Computed values

formula; symmetry; case; functional; remark; result
Cu2HgSnSeS3; Cm; N_S defect, under growth conditions most conducive to the defect, on the 2a site at (0.89, 0, 0.77); r2SCAN with HSE06 band edges; -; "formation energy (charge 0, Fermi level at VBM) 3.43 eV; formation energy (charge -1, Fermi level at VBM) 3.48 eV"
Ag2ZnIn2S5; Cm; Sn_In defect, under growth conditions most conducive to the defect, on the 2a site at (0.6, 0, 0.61); r2SCAN with HSE06 band edges; further charges may be stable; "formation energy (charge +1, Fermi level at VBM) -0.42 eV; formation energy (charge -1, Fermi level at VBM) 2.37 eV"
AgMnO4; P21/c; Ag_i defect, at the chemical potentials of the host's decomposition phases; r2SCAN with HSE06 band edges; -; "formation energy (charge +1, Fermi level at VBM) -0.46 eV; formation energy (charge 0, Fermi level at VBM) 0.81 eV"
K3B6O10Br; R3m; H_i defect, at the chemical potential limit most favorable to the defect; r2SCAN with HSE06 band edges; further charges may be stable; "formation energy (charge +1, Fermi level at VBM) -1.10 eV; formation energy (charge -1, Fermi level at VBM) 5.50 eV"
ZnTe; P63mc; V_Zn defect, 2b site (1/3, 2/3, 0.12), under the growth conditions most favorable for the defect; r2SCAN+rVV10 with HSE06 band edges; further charges may be stable; "formation energy (charge -1, Fermi level at VBM) 1.73 eV; formation energy (charge -2, Fermi level at VBM) 2.49 eV"
ordered In0.75Al0.25P; P-43m; In_i defect, at the chemical potential limit most favorable to the defect; r2SCAN with HSE06 band edges; further charges may be stable; "formation energy (charge -1, Fermi level at VBM) 6.21 eV; formation energy (charge -2, Fermi level at VBM) 8.54 eV; formation energy (charge -3, Fermi level at VBM) 11.05 eV"
AgZn2AlS4; I-42m; Ni_Zn defect, at the chemical potential limit most favorable to the defect; r2SCAN with HSE06 band edges; -; "formation energy (charge +2, Fermi level at VBM) 0.58 eV; formation energy (charge +1, Fermi level at VBM) -0.09 eV; formation energy (charge 0, Fermi level at VBM) 0.36 eV; formation energy (charge -1, Fermi level at VBM) 2.56 eV; formation energy (charge -2, Fermi level at VBM) 6.27 eV"
C16H17N3O4; P-1; V_O defect, chemical potentials from equilibrium with the compound's decomposition products, position 2i, (x, y, z) = (0.39, 0.95, 0.74); r2SCAN+rVV10 with HSE06 band edges; Its formation energy is below zero at every Fermi level, so either the crystal takes up this defect in bulk, or a competing phase that would limit it isn't listed; formation energy (charge 0, Fermi level at VBM) -0.81 eV
AgMgGaF6; P-31c; H_i defect, at the chemical potential limit most favorable to the defect; r2SCAN with HSE06 band edges; -; "formation energy (charge +1, Fermi level at VBM) -0.54 eV; formation energy (charge 0, Fermi level at VBM) 3.01 eV; formation energy (charge -1, Fermi level at VBM) 5.73 eV"
BaB2Se4; Cccm; H_i defect, at the chemical potential limit most favorable to the defect; r2SCAN+rVV10 with HSE06 band edges; -; "formation energy (charge +1, Fermi level at VBM) 0.80 eV; formation energy (charge 0, Fermi level at VBM) 1.88 eV; formation energy (charge -1, Fermi level at VBM) 3.05 eV"
CuSi2P3; Cc; Tb on Cu's site, in the growth that favours it most; r2SCAN with HSE06 band edges; further charges may be stable; "formation energy (charge +2, Fermi level at VBM) 2.50 eV; formation energy (charge +1, Fermi level at VBM) 3.19 eV; formation energy (charge 0, Fermi level at VBM) 4.12 eV"
Ti3O3N2; Cmcm; N_i defect, at the chemical potentials of the host's decomposition phases; r2SCAN with HSE06 band edges; further charges may be stable; "formation energy (charge +1, Fermi level at VBM) 1.42 eV; formation energy (charge 0, Fermi level at VBM) 2.77 eV"
CuPt-ordered In0.5Ga0.5P; -; O_P defect, under growth conditions most conducive to the defect, on the 3a site at (0, 0, 0.62); r2SCAN with HSE06 band edges; -; "formation energy (charge +1, Fermi level at VBM) 0.33 eV; formation energy (charge 0, Fermi level at VBM) 1.50 eV; formation energy (charge -1, Fermi level at VBM) 2.71 eV; formation energy (charge -2, Fermi level at VBM) 4.86 eV"
AgCuHgSiSe4; I-4; N_Se defect, at the chemical potential limit most favorable to the defect; r2SCAN with HSE06 band edges; -; "formation energy (charge +1, Fermi level at VBM) 3.85 eV; formation energy (charge 0, Fermi level at VBM) 3.63 eV; formation energy (charge -1, Fermi level at VBM) 3.68 eV"
SrCa2P2; P-3m1; S_P defect, at the chemical potential limit most favorable to the defect; r2SCAN+rVV10 with HSE06 band edges; -; "formation energy (charge +1, Fermi level at VBM) -1.24 eV; formation energy (charge 0, Fermi level at VBM) 1.02 eV"
ordered CuGaSe0.5S1.5; C2; V_S defect, growth environment most conducive to this defect, lattice site 4c (0.25, 0.24, 0.25); r2SCAN with HSE06 band edges; further charges may be stable; "formation energy (charge 0, Fermi level at VBM) 1.70 eV; formation energy (charge -1, Fermi level at VBM) 3.16 eV; formation energy (charge -2, Fermi level at VBM) 4.94 eV"